First-principles data

Q: What does r²SCAN+rVV10 give for SrGePN3 in Pna21?
A: The conventional cell volume is 322.3 Å³ and the number of atoms in the cell is 24.

Q: What does DFT (PBEsol) give for CdW₃TaTi in No. 129?
A: The conventional cell volume (Z = 2) is 200.9 Å³.